DFT results

crystal & theory & remark & harmonic vibrational heat capacity per unit mass at 100 K [kJ/(kg K)] & harmonic vibrational heat capacity per unit mass at 150 K [kJ/(kg K)] & harmonic vibrational heat capacity per unit mass at 200 K [kJ/(kg K)] & harmonic vibrational heat capacity per unit mass at 250 K [kJ/(kg K)] & harmonic vibrational heat capacity per unit mass at room temperature [kJ/(kg K)] & harmonic vibrational heat capacity per unit mass at 400 K [kJ/(kg K)] \\
\hline
melt-quenched amorphous Hf-Si-O-N (cation ratio Hf:Si = 71:29, N/(N+O) = 0.43) & r2SCAN+rVV10 & a learned potential made the glass & 0.118 & 0.175 & 0.223 & 0.260 & 0.290 & 0.330 \\
melt-quenched amorphous zinc indium gallium oxide (Zn$_{0.46}$In$_{0.32}$Ga$_{0.22}$O$_{1.27}$) & r2SCAN+rVV10 & a learned potential made the glass & 0.201 & 0.288 & 0.354 & 0.402 & 0.436 & 0.479 \\